Formula  Symmetry  System  Functional  Remark  Result
K2Li4SrGe24P24  P4/m, No. 83  -  r2SCAN meta-GGA  -  density 3.52 g/cm^3; formation energy ΔEcp relative to the most competing phases 29 meV/atom; cohesive energy Ec 3.56 eV/atom
Sr2FeN2  C2/m, No. 12  -  r2SCAN meta-GGA  -  θCW -1290 K
Mg2VO3  Immm, No. 71  -  LAK  doubtful: it includes the strain energy of another functional's geometry  formation energy per atom -2.79 eV/atom
C32H32CuN2O10  P-1, No. 2  -  r2SCAN+rVV10  -  opposite-spin valence band edge below the VBM 0.57 eV; energy of the other spin channel's band edge above the conduction band minimum 0.03 eV
MgZn2Te3  Cc, No. 9  interstitial hydrogen  DD-RSH-CAM  -  (+/-) CTL above the VBM 1.36 eV; (+/-) CTL below the CBM 1.76 eV
InCrGaF6  C2, No. 5  -  HISS  -  modulus of rigidity (Hill average) 11.75 GPa; Hill-averaged Young's modulus 31.18 GPa; max. atomic spin moment ms 3.382 μB; ν (Hill average) 0.327; polycrystalline longitudinal elastic wave velocity vl 3.471 km s⁻¹; polycrystalline transverse sound velocity 1.761 km s⁻¹
MgHfB4  Immm  -  r2SCAN meta-GGA  -  free-carrier plasma frequency 4.65 eV; root mean square (RMS) electron velocity on the Fermi surface 6.45 ×10⁵ m/s; ρλ 15.5 ×10⁻¹⁶ Ω m²; smallest principal plasma frequency 4.39 eV; largest principal plasma frequency 4.79 eV; resistivity scaling figure of merit ρλ for the best axis 14.8 ×10⁻¹⁶ Ω m²
BeInAlS4  I-4, No. 82  -  mBEEF  -  average volume per atom 21.2 A^3/atom
Ac5Am  Cmmm, No. 65  -  r2SCAN meta-GGA  -  Ac 6d partial density of states at the Fermi level per eV per Ac atom 0.93; Ac 5f partial density of states at the Fermi level per eV per Ac atom 0.12; Am 6d partial density of states at the Fermi level per eV per Am atom 0.82; Am 5f partial density of states at the Fermi level per eV per Am atom 0.31
In2BNP2  Cm, No. 8  -  r2SCAN meta-GGA  -  average volume per atom 17.1 A^3/atom
Y2IrAu3Al4  P-4m2, No. 115  -  r2SCAN meta-GGA  -  colour parameter L* 76; a* coordinate in CIELAB color space 4; CIELAB b* 6; C* (CIELAB color) 7
Ni3Ir2 (0001)  R-3m, No. 166  top layer Ir, then Ni and Ir  r2SCAN meta-GGA  -  work function φ 5.58 eV